{"compound": "orthorhombic IrNiVW", "space_group": "Pmmm", "method": "PBEsol+DMFT", "electronic heat capacity coefficient γ [mJ/(mol K²)]": 6.280}
{"compound": "Ni2CuSn", "space_group": "Fm-3m", "method": "PBEsol+DMFT", "electronic heat capacity coefficient γ [mJ/(mol K²)]": 5.824}
{"compound": "tetragonal CoNb", "space_group": "P4/mmm", "method": "PBEsol+DMFT", "electronic heat capacity coefficient γ [mJ/(mol K²)]": 6.108}
{"compound": "L12 Ir3V", "method": "PBEsol+DMFT", "electronic heat capacity coefficient γ [mJ/(mol K²)]": 5.372}
{"compound": "tetragonal Ba2CaO6Tc", "space_group": "I4/m", "method": "PBEsol+DMFT", "electronic heat capacity coefficient γ [mJ/(mol K²)]": 26.30}
{"compound": "cubic CHf2Ru6", "space_group": "Fm-3m", "method": "PBEsol+DMFT", "electronic heat capacity coefficient γ [mJ/(mol K²)]": 17.703}
{"compound": "Sc3RhCo2", "space_group": "I4/mmm", "system": "at 4.5 GPa", "method": "PBEsol+DMFT", "electronic heat capacity coefficient γ [mJ/(mol K²)]": 8.928}
{"compound": "monoclinic C3V2Zr2", "space_group": "C2/m", "method": "PBEsol+DMFT", "electronic heat capacity coefficient γ [mJ/(mol K²)]": 8.407}
{"compound": "tetragonal CrO2PSr", "space_group": "P4/mmm", "system": "P = 4 GPa", "method": "PBEsol+DMFT", "electronic heat capacity coefficient γ [mJ/(mol K²)]": 31.075}
{"compound": "FeRh2Al3", "space_group": "P4/mmm", "method": "PBEsol+DMFT", "electronic heat capacity coefficient γ [mJ/(mol K²)]": 8.490}
{"compound": "rhombohedral C4Ta2VW", "space_group": "R-3m", "method": "PBEsol+DMFT", "electronic heat capacity coefficient γ [mJ/(mol K²)]": 7.248}
{"compound": "tetragonal Ru2WZn", "space_group": "P4/mmm", "method": "PBEsol+DMFT", "electronic heat capacity coefficient γ [mJ/(mol K²)]": 5.264}
{"compound": "tetragonal CoGeLaN", "space_group": "P4/nmm", "method": "PBEsol+DMFT", "electronic heat capacity coefficient γ [mJ/(mol K²)]": 4.932}
{"compound": "tetragonal Pt3Ru", "space_group": "P4/nmm", "system": "P = 5 GPa", "method": "PBEsol+DMFT", "electronic heat capacity coefficient γ [mJ/(mol K²)]": 14.740}
{"compound": "VS2", "space_group": "R3m", "system": "on the lattice of TaS2", "method": "PBEsol+DMFT", "electronic heat capacity coefficient γ [mJ/(mol K²)]": 14.118}
{"compound": "CoIr2Pd3", "space_group": "R32", "system": "on the lattice of CoNi2Pd3", "method": "PBEsol+DMFT", "electronic heat capacity coefficient γ [mJ/(mol K²)]": 34.464}